r2SCAN gives MoV3P4 (space group P6_3/mmc) a highest magnetic moment on any atom of 1.22 μ_B, a Js of 0.00 T, an absolute value of the spin polarization at EF of 0.0 % and a magnetic energy difference ΔE = E_other − EFM (lowest-energy other order) of -48 meV per magnetic atom. r2SCAN+U+rVV10 gives NiVO6H6 (space group R3) a highest magnetic moment on any atom of 1.69 μ_B, a Js of 0.34 T and a magnetic energy difference ΔE = E_other − EFM (lowest-energy other order) of 6 meV per magnetic atom.